Simulation summary

When intermetallic WTa₂ in P1̄ is calculated with DFT (r2SCAN) (remark: without LO-TO splitting), the highest phonon wavenumber at q = 0 (without LO–TO splitting) is 184 cm^-1.

When WSi₅C₆ in P3m1 is calculated with PET-OMat-S (machine-learned potential) (remark: without LO-TO splitting), the highest phonon wavenumber at q = 0 (without LO–TO splitting) is 877 cm^-1.

When NaIn₃P₂Te₂ in P4̄m2 (on the lattice of NaIn3P2Se2) is calculated with hybrid DFT (HSE06) (remark: without LO-TO splitting), the highest phonon wavenumber at q = 0 (without LO–TO splitting) is 345 cm^-1.

We ran DFT (r2SCAN) on plutonium disulfide in P4/nmm (remark: has imaginary modes; without LO-TO splitting) and found that its highest phonon wavenumber at q = 0 (without LO–TO splitting) is 290 cm^-1.

When K2NiF4-type Ba₂ZrO₄ (+4.5% shear strain between [110] and [001]) is calculated with DFT (PBEsol) (remark: without LO-TO splitting), the highest phonon wavenumber at q = 0 (without LO–TO splitting) is 532 cm^-1.

When lithium lead sulfide (Li₂PbS₃) in Imm2 is calculated with PET-MAD-S 1.6 (machine-learned potential) (remark: without LO-TO splitting), the highest phonon wavenumber at q = 0 (without LO–TO splitting) is 384 cm^-1.

We ran DFT (PBEsol) on MgTiIrGa in F-43m (remark: without LO-TO splitting) and found that its highest phonon wavenumber at q = 0 (without LO–TO splitting) is 341 cm^-1.

We ran DFT (PBEsol) on TiBC in P6₃/mmc (remark: without LO-TO splitting) and found that its highest phonon wavenumber at q = 0 (without LO–TO splitting) is 962 cm^-1.